potassium plutonium chloride KPu2Cl6 [P-31m] / r2SCAN+U / shortest Pu–Cl distance: 2.81 angstrom / shortest K–Cl distance: 3.17 angstrom
Si30.3Zr5.9B3.2O27.3N33.3 glass / r2SCAN+rVV10 (remark: a learned potential made the glass) / mass density (ρ): 3.165 g/cm³ / Young modulus: 142.379 GPa / average cation coordination: 4.175 / bond length averaged over all bonds: 1.776 angstrom / formation energy E_f: -1.886 eV/atom
niobium iron germanide NbFeGe [P-62m] / r2SCAN meta-GGA / DOS(EF): 0.52 per eV per atom
KCdPuCl6 [P-31c] / r2SCAN+U / Pu-site μ_spin magnitude (incl. SOC): 4.56 μ_B / total spin magnetic moment with spin-orbit coupling: 4.86 μB per formula unit